DFT results

Calculations on beta-K2Te2 in P63/mmc with r2SCAN + spin-orbit coupling (remark: The undoped crystal's own electrons and holes change the coefficient by 10 μV/K or more up to 10¹⁹ per cm³ at 900 K, and the second set's often at heavier doping and lower temperature too. Those values hang on the gap, and on giving electrons and holes the same relaxation time. r2SCAN usually makes a gap too narrow. HSE06 gives these bands a gap of 1.19 eV) yield a undoped conductivity over relaxation time (a, 600 K) of 0.0020 ×10¹⁸ per Ω m s, a undoped conductivity over relaxation time (a, 900 K) of 0.036 ×10¹⁸ per Ω m s and a undoped conductivity over relaxation time (c, 600 K) of 0.0032 ×10¹⁸ per Ω m s.